When BaSbO2Cl (Cmcm) is calculated with r2SCANh, the volume of the unit cell is 419.0 Å³ and the number of atoms in the cell is 20.
We ran DFT (LDA) on Ni2Nb (P6/mmm) and found that its volume of the unit cell is 37.13 Å³ and its number of formula units Z is 1.
We ran r2SCAN+U on CrAlCa2O5 (Ima2) and found that its volume of the unit cell (36 atoms) is 423.4 Å³ and its volume per atom is 11.76 Å³.
We ran DFT-r2SCAN on Hf3NbB2BiS (P3m1) and found that its volume of the unit cell (Z = 1) is 136.2 Å³ and its volume per atom is 17.03 Å³.